DFT results

GdMg2Ag in Fm-3m | r2SCAN | distance between the nearest gadolinium and magnesium atoms: 3.06 Å | distance between the nearest magnesium and silver atoms: 3.06 Å
BiO3Rb3 in P213 | r2SCAN (remark: without LO-TO splitting) | top zone-centre optical mode: 600 cm⁻¹
As8Ga9N in P31m, (10-10) in-plane biaxial strain of +0.8% | r2SCAN (remark: without LO-TO splitting) | top zone-centre optical mode: 462 cm⁻¹
GaIn3Se2Y4 in Pm, +2.4% [010] uniaxial strain, lateral dimensions fixed | PBEsol | softest optical mode frequency at q = 0 (negative if unstable): 51.92 cm⁻¹
GaIrMgRu in F-43m | PET-OMat-S (machine-learned potential) (remark: without LO-TO splitting) | top zone-centre optical mode: 329 cm⁻¹
WC-type molybdenum phosphide, dilute F replacing P (F_P) | r2SCAN | solution energy E_sol at solute saturation: 3.22 eV
Br8PbTl6 in R-3 | r2SCAN+rVV10 | in-plane (ab) electron effective mass: 1.0 m₀ | electron effective mass me* along the c direction: 0.72 m₀
OTi5 in C2/c, (20-1) face | r2SCAN | work function Φ: 4.45 eV
CoGa4Rh3 in P4/mmm | r2SCAN | mass per unit volume: 10.2 g/cm^3
Sm3Si2O6Cl5 in C2/m | r2SCAN | 5d-projected electron count per Sm site in the occupied bands: 1.2 | mean energy of the filled samarium 5d states measured from the valence band edge: -2.11 eV | 3p-projected electron count per Si site in the occupied bands: 0.9 | mean energy of the filled silicon 3p states measured from the valence band edge: -4.32 eV | 2p-projected electron count per O site in the occupied bands: 5.1 | mean energy of the filled oxygen 2p states measured from the valence band edge: -2.46 eV
C11H11NO4 in P21 | r2SCAN+rVV10 | E above hull: 205 meV per atom | cohesive energy Ec: 5.02 eV/atom | mass per unit volume: 1.51 g/cm^3
cesium copper tribromide (CsCuBr3) in C2221 | r2SCAN+rVV10 shifted to the HSE06 gap | na(589 nm): 3.13 | index of refraction for b-polarized light (589 nm): 3.47 | c-axis refractive index at 589 nm: 3.51
NaMo2O2(PO4)(P2O7) in P21/c | r2SCAN+U | electron effective mass along the a axis: 2.1 m₀ | conduction-band effective mass normal to the (001) plane: 26 m₀
AlSc2Zr in I4/mmm | r2SCAN | volume-specific absorption cross-section σ_abs/V of a small sphere in H₂O (400–700 nm): 17 μm²/μm³ | volume-specific absorption cross-section σ_abs/V of a small sphere in H₂O (700–1350 nm): 4.9 μm²/μm³
InNiO3 in R3c | r2SCAN+U | ΔEf: -1.39 eV/atom
alpha-YSF in P4/nmm, electrons | r2SCAN + spin-orbit coupling | (PF/τ)_max (300 K): 3.2 ×10¹⁰ W/(m K² s) | (PF/τ)_max (600 K): 8.8 ×10¹⁰ W/(m K² s) | (PF/τ)_max (900 K): 16 ×10¹⁰ W/(m K² s)